Simulation summary

At the SevenNet-0 (machine-learned potential) level, MnFe [P4/mmm, #123] shows a volume of the conventional unit cell (2 atoms) of 21.03 Å³.